Calculated properties

Within r2SCAN+rVV10, ZnSnF4 (P-1) is found to have a net moment m per formula unit of 0.00 μ_B.
Within r²SCAN, HfH2S (Pmmn) is found to have a net moment m per formula unit of 0.00 μ_B.
Within r2SCAN+U, Fe3Cr3O8 (P-42m) (remark: the magnetic order is undecided) is found to have a net moment m per formula unit of 6.00 μ_B.
Within r2SCAN+rVV10, V3Si2O8 (P2_1/c) (remark: the magnetic order is undecided) is found to have a net moment m per formula unit of 7.00 μ_B.
Zr3CoZn (P4mm) was studied in r²SCAN (remark: the magnetic order is undecided), where its net moment m per formula unit equals 0.43 μ_B.
Within r²SCAN, BaTiIrO6 (P312) is found to have a net moment m per formula unit of 0.00 μ_B.
BaCa2V2O7 (Cmcm) was studied in PBE+U, where its net moment m per formula unit equals 0.00 μ_B.
MnPtSi (Pnma) was studied in r²SCAN, where its net moment m per formula unit equals 3.5 μ_B.
K3AgSnS4 (P2/c) was studied in r²SCAN, where its net moment m per formula unit equals 0.00 μ_B.